C₂H₈N₈O₆Sr in C2/c, No. 15 by r²SCAN+rVV10 -> G 10.6 GPa, E 29.0 GPa, lateral contraction ratio ν 0.37, mass per unit volume 2.22 g/cm3, incompressibility K 33.2 GPa, A^U 2.1